Simulation summary

## Ag2BeSiTe4 (I-42m)
r2SCAN, on the structure from r2SCANh, of the electrons alone, at long wavelengths results
index of refraction computed with r²SCAN: 3.054
Δn (r2SCAN): 0.062